First-principles data

| crystal | symmetry | method | result |
|---|---|---|---|
| TaBiO₄ | Cmmm | r2SCAN | volume of the unit cell (12 atoms) 170.4 Å³ |
| chalcopyrite CuTlSe₂ | - | PBE | volume of the unit cell (Z = 4) 427.0 Å³ |
| MoV₂S₆ | P6₃/mmc | r2SCAN+rVV10 | volume of the unit cell 319.9 Å³; number of formula units Z 2 |
| In₂SbBi | P4̄m2 | r2SCAN | volume of the unit cell 147.5 Å³; number of atoms in the cell 4; volume per atom 36.87 Å³ |
| SrAgAl | P-62m | vdW-DF2 | volume of the unit cell 246.6 Å³; number of formula units Z 3 |
| CdAs₂ | I4₁22 | WC | volume of the unit cell 295.1 Å³; number of atoms in the cell 12 |
| Sn₃Co₆MnZr₂ | Immm | r2SCAN | volume of the unit cell 352.2 Å³; number of atoms in the cell 24 |
| CdBiSe₂Br | Pnma | HSE06+D3 | volume of the unit cell 519.2 Å³; number of formula units Z 4 |
| In2Sc3GaN6 | Pm | PBEsol | volume of the unit cell 136.8 Å³; number of atoms in the cell 12; volume per atom 11.40 Å³ |
| SrCaVMoO6 | P42 | r2SCAN | volume of the unit cell (40 atoms) 468.4 Å³; volume per atom 11.71 Å³ |
| Cr₃CsS₅ | C2/m | PBE | volume of the unit cell 735.5 Å³; number of atoms in the cell 36 |
| MgCO₃ | R32 | r2SCAN+rVV10 | volume of the unit cell (hexagonal axes) 575.4 Å³; number of formula units Z 12 |